| compound | theory | remark | result |
|---|---|---|---|
| melt-quenched amorphous SiAlTiOx (Si:Al:Ti = 59:32:9) | r2SCAN with HSE06's shift | a learned potential made the glass | calculated Tauc band gap 4.717 eV; refractive index at 633 nm 1.592 |
| melt-quenched amorphous LaTeOx (La:Te = 50:50) | r2SCAN with HSE06's shift | a learned potential made the glass | calculated Tauc band gap 3.778 eV; refractive index at 633 nm 2.029 |
| amorphous As48Se52 | r2SCAN with HSE06's shift | a learned potential made the glass; this method failed a lab check: Tauc gap, between like materials | calculated Tauc band gap 1.396 eV |
| melt-quenched amorphous Al-Hf-O-N (cation ratio Al:Hf = 82:18, N/(N+O) = 0.48) | r2SCAN with HSE06's shift | a learned potential made the glass | calculated Tauc band gap 4.18 eV; refractive index at 633 nm 1.998 |
| amorphous In57Si28Ge15 oxide | r2SCAN with HSE06's shift | a learned potential made the glass | calculated Tauc band gap 3.21 eV; refractive index at 633 nm 1.870 |
| melt-quenched amorphous HfYOx (Hf:Y = 62:38) | r2SCAN with HSE06's shift | a learned potential made the glass | calculated Tauc band gap 5.533 eV; refractive index at 633 nm 2.050 |
| melt-quenched amorphous Si-Al-B-O-N (cation ratio Si:Al:B = 59:35:6, N/(N+O) = 0.34) | r2SCAN with HSE06's shift | a learned potential made the glass | calculated Tauc band gap 5.302 eV; refractive index at 633 nm 1.744 |
| melt-quenched amorphous ZrAlHfOx (Zr:Al:Hf = 39:37:24) | r2SCAN with HSE06's shift | a learned potential made the glass | calculated Tauc band gap 5.394 eV; refractive index at 633 nm 2.011 |
| melt-quenched amorphous HfZrYOx (Hf:Zr:Y = 80:13:7) | r2SCAN with HSE06's shift | a learned potential made the glass | calculated Tauc band gap 5.403 eV; refractive index at 633 nm 2.092 |
| melt-quenched amorphous Ge–As–Se (25 at.% Ge, 28 at.% As and 47 at.% Se) | r2SCAN with HSE06's shift | a learned potential made the glass; this method failed a lab check: Tauc gap, between like materials | calculated Tauc band gap 1.243 eV |
| melt-quenched amorphous LaScHfOx (La:Sc:Hf = 45:45:10) | r2SCAN with HSE06's shift | a learned potential made the glass | calculated Tauc band gap 5.29 eV; refractive index at 633 nm 2.091 |
| melt-quenched amorphous HfAlTiOx (Hf:Al:Ti = 59:34:7) | r2SCAN with HSE06's shift | a learned potential made the glass | calculated Tauc band gap 4.236 eV; refractive index at 633 nm 2.000 |
| amorphous Hf47Si31Sr16Al6 oxide | r2SCAN with HSE06's shift | a learned potential made the glass | calculated Tauc band gap 5.864 eV; refractive index at 633 nm 1.801 |
| melt-quenched amorphous InWZnOx (In:W:Zn = 64:20:16) | r2SCAN with HSE06's shift | a learned potential made the glass | calculated Tauc band gap 3.216 eV; refractive index at 633 nm 2.112 |
| amorphous Hf59Si18Al15Ti8 oxide | r2SCAN with HSE06's shift | a learned potential made the glass | calculated Tauc band gap 4.772 eV; refractive index at 633 nm 1.959 |
| melt-quenched amorphous HfMgTiOx (Hf:Mg:Ti = 71:16:13) | r2SCAN with HSE06's shift | a learned potential made the glass | calculated Tauc band gap 4.361 eV; refractive index at 633 nm 2.099 |